DFT results

According to HSE06 with independent particles, at long wavelengths, Ag2InBS4 (I-4) has a long-wave birefringence by independent particles on HSE06's bands of 0.026 and a long-wave refractive index by independent particles on HSE06's bands of 2.44.